compound	symmetry	system	experimental value	functional	result
Sr4GeBi	C2/c, monoclinic	-	-	DFT-r2SCAN	calculated band gap with spin-orbit coupling 0.00 eV
MgZr4Te8	C2/m	-	-	DFT-HSE06	calculated band gap with spin-orbit coupling 0.00 eV
NpCs5O5	C2/m, monoclinic	-	-	r2SCAN+U	calculated band gap with spin-orbit coupling 0.00 eV
BiRh2Sb	P2_1/c, monoclinic	-	-	DFT-HSE06	calculated band gap with spin-orbit coupling 0.00 eV
IrSr2Si	Amm2, orthorhombic	-	-	DFT-r2SCAN	calculated band gap with spin-orbit coupling 0.00 eV
PbLa7GaAl7O24	P1	-	-	r2SCANh	calculated band gap with spin-orbit coupling 1.80 eV; energy above competing phases 34 meV/atom
HfZr5N6	C2/m	-	-	DFT-r2SCAN	calculated band gap with spin-orbit coupling 0.00 eV
Hf11TiN16	P-4	-	-	r2SCANh	calculated band gap with spin-orbit coupling 1.65 eV; density 12.45 g/cm³; energy above competing phases 109 meV/atom
ReAg3I2Cl6	C2/m, monoclinic	-	-	r2SCAN+rVV10	calculated band gap with spin-orbit coupling 0.00 eV
MoNb2Te4Se2	R3m, rhombohedral	-	-	r2SCAN+rVV10	calculated band gap with spin-orbit coupling 0.00 eV
Ni4Cu3BiO12	Im-3, cubic	-	-	r2SCAN+U	calculated band gap with spin-orbit coupling 0.00 eV
Au2Pd5Mn	Pbam, orthorhombic	-	-	DFT-r2SCAN	calculated band gap with spin-orbit coupling 0.00 eV
ZnWTi	P4/nmm, tetragonal	-	-	DFT-r2SCAN	calculated band gap with spin-orbit coupling 0.00 eV
Heusler SnCuRh2	Fm-3m, cubic	-	-	DFT-r2SCAN	calculated band gap with spin-orbit coupling 0.00 eV
Sc2S1.5Se1.5	Fddd	random alloy	-	DFT-HSE06	calculated band gap with spin-orbit coupling 1.55 eV; calculated least direct gap 1.67 eV; calculated gap bowing 0.29 eV; bowing with spin-orbit coupling 0.34 eV
Ag3Te	Pm-3m	-	-	DFT-r2SCAN	calculated band gap with spin-orbit coupling 0.00 eV
PtY4Te2S	P2/m, monoclinic	-	-	DFT-HSE06	calculated band gap with spin-orbit coupling 0.00 eV
Cm	Fm-3m	-	-	DFT-r2SCAN	calculated band gap with spin-orbit coupling 0.00 eV
CdMg3Tl24Cl32	Pm-3m, cubic	-	-	HSEsol	calculated band gap with spin-orbit coupling 2.99 eV; density 5.23 g/cm³; energy above competing phases 13 meV/atom
Bi4Ti2Hf3	C2/m, monoclinic	-	-	DFT-r2SCAN	calculated band gap with spin-orbit coupling 0.00 eV
InAuTi2	Pmmn, orthorhombic	-	-	DFT-r2SCAN	calculated band gap with spin-orbit coupling 0.00 eV
C40 tantalum disilicide	-	-	band gap 0 eV (a metal, no gap)	DFT-r2SCAN	calculated band gap with spin-orbit coupling 0.00 eV
Ta3AuC2	P63/mmc	-	-	DFT-r2SCAN	calculated band gap with spin-orbit coupling 0.00 eV
AlRhPt2	Fmmm, orthorhombic	-	-	DFT-r2SCAN	calculated band gap with spin-orbit coupling 0.00 eV